tetragonal Y₃Co₂Ga (P4/mmm); r²SCAN; unit cell volume 125.0 Å³; number of formula units Z 1; volume per atom 20.83 Å³
Fe4CoGa2 (R-3m); r²SCAN; unit cell volume (hexagonal axes) 254.5 Å³; number of formula units Z 3; volume per atom 12.12 Å³
orthorhombic In₃AlCl₆ (Cmc2₁); r2SCAN+rVV10; unit cell volume 1244 Å³; number of formula units Z 4
rhombohedral CaZrN₂ (R3̄m); HSE03; unit cell volume (hexagonal axes, Z = 3) 158.3 Å³